formula	space group	experiment	functional	result
LiB6	F-43m	-	DFT-PBE	crystallographic density Dx 2.24 g/cm³; formation energy with respect to competing phases 126 meV per atom; cohesive energy (E_coh) 5.63 eV per atom
zinc-blende BeS	F-43m	band gap = 5.5 eV	HSE06@PBE	calculated energy gap 4.05 eV